Simulation summary

Q: What does PET-OMat-S (machine-learned potential) give for TiFePt$_2$ [No. 69]?
A: The unit cell volume (16 atoms) is 231.8 Å³.

Task: estimate the PET-MAD-S 1.6 (machine-learned potential) result for ZnSiPSb [No. 25].
Answer: unit cell volume 91.49 Å³, number of atoms in the cell 4 and volume per atom 22.87 Å³

Task: estimate the HSE06 result for ordered Ta$_3$Se$_{0.5}$S$_{0.5}$ [No. 200].
Answer: unit-cell volume (8 atoms) 133.7 Å³ and volume per atom 16.71 Å³

Task: estimate the PBEsol result for ScNb$_2$Al$_4$ [No. 139].
Answer: cell volume (Z = 2) 245.6 Å³

Q: What does r2SCAN+rVV10 give for perovskite CaHfS$_3$?
A: The unit cell volume is 425.6 Å³ and the number of atoms in the cell is 20.

Q: What does MACE-MPA-0 (machine-learned potential) give for ordered Mg$_{0.5}$Cd$_{0.25}$Zn$_{0.25}$O [No. 6]?
A: The volume of the conventional unit cell (8 atoms) is 106.5 Å³ and the volume per atom is 13.31 Å³.

Task: estimate the r2SCAN result for HfMn$_6$Sn$_6$ [No. 191].
Answer: volume of the unit cell 241.9 Å³ and number of formula units Z 1

Q: What does PET-OMat-S+D3(BJ) (machine-learned potential) give for LuSbO4 [I41/a]?
A: The unit-cell volume is 287.8 Å³ and the number of formula units Z is 4.

Task: estimate the PBE+U result for Li4Cr3FeO8 [C2].
Answer: cell volume 295.0 Å³ and number of atoms in the cell 32

Q: What does r2SCAN+D3(BJ) give for 1T-PtS$_2$?
A: The unit cell volume (Z = 1) is 55.58 Å³.

Task: estimate the PET-OMat-S (machine-learned potential) result for SiO2 [Fd-3m].
Answer: volume of the unit cell 414.9 Å³, number of atoms in the cell 24 and volume per atom 17.29 Å³

Q: What does r2SCAN give for Rb$_2$Nb$_2$F$_{11}$ [No. 139]?
A: The cell volume V (Z = 2) is 565.5 Å³.

Task: estimate the optB88-vdW result for Ca$_2$Rh [No. 139].
Answer: unit cell volume (Z = 2) 156.9 Å³

Task: estimate the TM result for TaAg$_8$ [No. 139].
Answer: unit cell volume (Z = 2) 304.2 Å³

Task: estimate the optPBE-vdW result for Ti3InN [Pm-3m].
Answer: cell volume V 74.55 Å³ and number of atoms in the cell 5

Task: estimate the PET-OMat-S (machine-learned potential) result for TaRuCoNi [No. 216].
Answer: volume of the unit cell 218.3 Å³, number of atoms in the cell 16 and volume per atom 13.65 Å³

Task: estimate the r2SCAN+U result for Ca2YMo3O8 [R-3m].
Answer: cell volume V (hexagonal axes, 42 atoms) 593.9 Å³ and volume per atom 14.14 Å³

Task: estimate the r2SCAN result for Ba$_4$Cu$_3$Au [No. 25].
Answer: unit cell volume (8 atoms) 267.9 Å³ and volume per atom 33.49 Å³

Task: estimate the optB88-vdW result for cubic Mg$_2$Sn.
Answer: conventional cell volume 312.1 Å³ and number of atoms in the cell 12

Q: What does LDA give for B$_6$P [No. 166]?
A: The cell volume V (hexagonal axes) is 355.7 Å³, the number of atoms in the cell is 42 and the volume per atom is 8.470 Å³.

Q: What does r2SCAN+rVV10 give for KFe$_3$CuAs$_4$ [No. 3]?
A: The cell volume is 205.4 Å³ and the number of formula units Z is 1.

Q: What does HSE06 give for Ta$_{10}$CoCu [No. 12]?
A: The volume of the unit cell is 410.6 Å³ and the number of atoms in the cell is 24.

Task: estimate the r2SCAN result for Ba$_7$Sr$_5$ [No. 12].
Answer: volume of the conventional unit cell 1457 Å³ and number of atoms in the cell 24

Q: What does PBEsol give for Ti$_2$Nb [No. 139]?
A: The unit-cell volume (Z = 2) is 100.7 Å³ and the volume per atom is 16.79 Å³.

Task: estimate the r2SCAN result for HfNbO4 [P21].
Answer: unit cell volume 133.6 Å³ and number of atoms in the cell 12

Task: estimate the r2SCAN result for Ba$_2$YGa [No. 63].
Answer: conventional cell volume (16 atoms) 713.0 Å³

Task: estimate the r2SCAN result for PtCu$_5$Al$_2$ [No. 55].
Answer: cell volume V 201.3 Å³ and number of formula units Z 2

Q: What does PET-OMat-S (machine-learned potential) give for tetragonal WO3 [P4/ncc] (remark: doubtful)?
A: The conventional cell volume is 229.4 Å³ and the number of atoms in the cell is 16.

Task: estimate the r2SCAN result for BaLi$_4$Sb$_2$ [No. 166].
Answer: volume of the unit cell (hexagonal axes, 21 atoms) 521.4 Å³ and volume per atom 24.83 Å³

Task: estimate the HSE06 result for InAlN$_2$ [No. 26].
Answer: unit cell volume 101.5 Å³ and number of formula units Z 2

Q: What does MACE-MPA-0+D3(BJ) (machine-learned potential) give for LuGa3O6 [Cm]?
A: The unit cell volume is 235.9 Å³ and the number of atoms in the cell is 20.

Task: estimate the vdW-DF3-opt2 result for La$_2$PdN$_2$ [No. 139].
Answer: unit cell volume 177.1 Å³ and number of atoms in the cell 10